Formula; Space group; System; Method; Remark; Result
AgLaO3; No. 57; electrons as charge carriers; r2SCAN + spin-orbit coupling; The undoped crystal's own electrons and holes change the coefficient by 10 μV/K or more up to 10¹⁸ per cm³ at 900 K, and the second set's often at heavier doping and lower temperature too. Those values hang on the gap, and on giving electrons and holes the same relaxation time. r2SCAN usually makes a gap too narrow; "maximum power factor per unit relaxation time (PF/τ) at 300 K 14 ×10¹⁰ W/(m K² s); maximum power factor per unit relaxation time (PF/τ) at 600 K 26 ×10¹⁰ W/(m K² s); maximum power factor per unit relaxation time (PF/τ) at 900 K 33 ×10¹⁰ W/(m K² s)"
Ruddlesden-Popper Cd2Rb3Cl7; -; electrons as charge carriers; r2SCAN + spin-orbit coupling; -; "maximum power factor per unit relaxation time (PF/τ) at 300 K 3.7 ×10¹⁰ W/(m K² s); maximum power factor per unit relaxation time (PF/τ) at 600 K 8.5 ×10¹⁰ W/(m K² s); maximum power factor per unit relaxation time (PF/τ) at 900 K 13 ×10¹⁰ W/(m K² s)"
AlGaCu2Se2S2; No. 5; mobile holes (h⁺); r2SCAN + spin-orbit coupling; -; highest power factor normalised by the relaxation time at 300 K with a Seebeck coefficient of magnitude no less than 100 microvolts per K 14 ×10¹⁰ W/(m K² s)
Ga4AlSb5; R3m; electrons; r2SCAN + spin-orbit coupling; The undoped crystal's own electrons and holes change the coefficient by 10 μV/K or more up to 10¹⁸ per cm³ at 900 K, and the second set's often at heavier doping and lower temperature too. Those values hang on the gap, and on giving electrons and holes the same relaxation time. r2SCAN usually makes a gap too narrow. HSE06 gives these bands a gap of 0.76 eV; "highest power factor normalised by the relaxation time at 300 K with a Seebeck coefficient of magnitude no less than 100 microvolts per K 10 ×10¹⁰ W/(m K² s); highest power factor normalised by the relaxation time at 900 K with a Seebeck coefficient of magnitude no less than 100 microvolts per K 69 ×10¹⁰ W/(m K² s)"
GeAsP; No. 4; mobile holes (h⁺); HSE06 + spin-orbit coupling; -; "maximum power factor per unit relaxation time (PF/τ) at 300 K 19 ×10¹⁰ W/(m K² s); maximum power factor per unit relaxation time (PF/τ) at 600 K 50 ×10¹⁰ W/(m K² s); maximum power factor per unit relaxation time (PF/τ) at 900 K 83 ×10¹⁰ W/(m K² s)"
bismuth(III) oxide (Bi2O3); No. 60; mobile holes (h⁺); HSE06 + spin-orbit coupling; -; "maximum power factor per unit relaxation time (PF/τ) at 300 K 13 ×10¹⁰ W/(m K² s); maximum power factor per unit relaxation time (PF/τ) at 600 K 24 ×10¹⁰ W/(m K² s); maximum power factor per unit relaxation time (PF/τ) at 900 K 30 ×10¹⁰ W/(m K² s)"
Ti2CaBa3O8; No. 164; electrons as charge carriers; r2SCAN + spin-orbit coupling; -; "maximum power factor per unit relaxation time (PF/τ) at 300 K 18 ×10¹⁰ W/(m K² s); maximum power factor per unit relaxation time (PF/τ) at 600 K 37 ×10¹⁰ W/(m K² s); maximum power factor per unit relaxation time (PF/τ) at 900 K 43 ×10¹⁰ W/(m K² s)"
SrGeO4H2; No. 122; electrons as charge carriers; r2SCAN + spin-orbit coupling; -; "maximum power factor per unit relaxation time (PF/τ) at 300 K 2.7 ×10¹⁰ W/(m K² s); maximum power factor per unit relaxation time (PF/τ) at 600 K 7.5 ×10¹⁰ W/(m K² s); maximum power factor per unit relaxation time (PF/τ) at 900 K 13 ×10¹⁰ W/(m K² s)"
Be5Pt; No. 216; mobile holes (h⁺); HSE06 + spin-orbit coupling; -; "maximum power factor per unit relaxation time (PF/τ) at 300 K 23 ×10¹⁰ W/(m K² s); maximum power factor per unit relaxation time (PF/τ) at 600 K 62 ×10¹⁰ W/(m K² s); maximum power factor per unit relaxation time (PF/τ) at 900 K 95 ×10¹⁰ W/(m K² s)"
CaSb2F12; No. 2; electrons as charge carriers; HSE06 + spin-orbit coupling; -; "maximum power factor per unit relaxation time (PF/τ) at 300 K 3.7 ×10¹⁰ W/(m K² s); maximum power factor per unit relaxation time (PF/τ) at 600 K 10 ×10¹⁰ W/(m K² s); maximum power factor per unit relaxation time (PF/τ) at 900 K 16 ×10¹⁰ W/(m K² s)"
Pd3P2Se6S2; No. 164; electrons as charge carriers; HSE06 + spin-orbit coupling; -; "highest power factor normalised by the relaxation time at 300 K with a Seebeck coefficient of magnitude no less than 100 microvolts per K 6.1 ×10¹⁰ W/(m K² s); highest power factor normalised by the relaxation time at 600 K with a Seebeck coefficient of magnitude no less than 100 microvolts per K 18 ×10¹⁰ W/(m K² s)"
BaCa2(AsO4)2; R-3; holes; r2SCAN + spin-orbit coupling; The holes are so heavy that they may hop rather than move in bands, which the calculation assumes; "maximum power factor per unit relaxation time (PF/τ) at 300 K 14 ×10¹⁰ W/(m K² s); maximum power factor per unit relaxation time (PF/τ) at 600 K 14 ×10¹⁰ W/(m K² s); maximum power factor per unit relaxation time (PF/τ) at 900 K 13 ×10¹⁰ W/(m K² s)"